DFT results

According to r2SCAN+U, SrBi4Cu3O12 in Im-3 has an atomic volume of 13.3 Å3/atom.

According to r2SCAN+U+rVV10, CoSnNbO6 in P21 has an atomic volume of 10.6 Å3/atom.

According to r²SCAN, intermetallic MgZrGa in I4/mmm, no. 139 has an atomic volume of 19.5 Å3/atom.

According to r²SCAN, intermetallic PdIn in Pm$\bar{3}$m, no. 221 (ε$_{biax}$ = -2% in the (111) plane) has an atomic volume of 17.1 Å3/atom.